DFT results

P4/nmm WO3 (001) deposited on Fm-3m SrTe (100) | r2SCAN+rVV10 | work of separation: 0.40 J/m² | shortest distance across: 2.52 Å | interface dipole: 1.61 eV
P-6m2 WC(10-10) on P42/nmc HgI2(001) | r2SCAN+rVV10 (remark: this method failed a lab check: work of separation) | work of separation: 0.27 J/m²
Fm-3m Al(100) on Im-3m Cr(100) | r2SCAN+rVV10 | work of separation: 3.36 J/m² | shortest distance across: 2.50 Å | contact potential: 0.526 eV
Fm-3m LiF (100) deposited on Fm-3m CaS (100), coincidence cell 2 | r2SCAN+rVV10 | work of separation: 0.382 J/m² | shortest distance across: 2.49 Å | interface dipole: -0.698 eV
P-3m1 HfS2 (0001) deposited on R-3m CdCN2 (11-20) | r2SCAN+rVV10 | work of separation: 0.35 J/m² | shortest distance across: 2.79 Å | interface dipole: 0.27 eV
P-3m1 La2O3 (0001) deposited on R-3m SnSb2Te4 (0001) | r2SCAN+rVV10 | work of separation: 0.29 J/m² | shortest distance across: 3.24 Å | interface dipole: -0.02 eV
Fm-3m TiN (100) deposited on I-42d AgInTe2 (001) | r2SCAN+rVV10 (remark: this method failed a lab check: work of separation) | work of separation: 0.81 J/m²
I4/mmm TiAl3 (112) deposited on Pmc21 AlGaN2 (100) [wurtzite (11-20)] | r2SCAN+rVV10 (remark: this method failed a lab check: work of separation) | work of separation: 2.68 J/m²
Pnma LaBO3 (011) deposited on Cm ScAl3N4 (010) [wurtzite (11-20)] | r2SCAN+rVV10 | work of separation: 1.42 J/m² | shortest distance across: 1.85 Å | interface dipole: -1.33 eV
W (110) on top of NbN (110) | r2SCAN+rVV10 | work of separation: 4.46 J/m² | work of adhesion (at most twice the metal's surface energy): 4.46 J/m² | contact angle: 81.9 degrees | spacing: 1.87 Å
Fm-3m Pt(111) on Pnma SrCaGe(001) | r2SCAN+rVV10 (remark: this method failed a lab check: work of separation) | work of separation: 2.95 J/m²
P63/mmc Co(0001) on Fm-3m Li3Sb(111) | r2SCAN+rVV10 (remark: this method failed a lab check: work of separation) | work of separation: 1.29 J/m²
P63/mmc V2AlC(0001) on P-4m2 InGaAs2(100) [zincblende (110)] | r2SCAN+rVV10 (remark: this method failed a lab check: work of separation) | work of separation: 3.21 J/m²
I4/mmm NbPd3(001) on Pbca PdS2(001) | r2SCAN+rVV10 (remark: this method failed a lab check: work of separation) | work of separation: 2.38 J/m²
Fm-3m Pt (111) deposited on P63mc PbI2 (0001) | r2SCAN+rVV10 (remark: this method failed a lab check: work of separation) | work of separation: 0.576 J/m²
I4/m Nb21S8 (110) deposited on Fm-3m Pd (111) | r2SCAN+rVV10 | work of separation: 4.68 J/m² | shortest distance across: 2.38 Å | contact potential: -1.77 eV